Computed values

aluminum molybdenum oxide AlMoO4 (Cmmm), substrate: TiO2(110)
functional: r2SCAN+U
strain at the best simple match to rutile TiO2(110): 1 %
smallest cell that fits rutile TiO2(110) within 2%: 19 Å²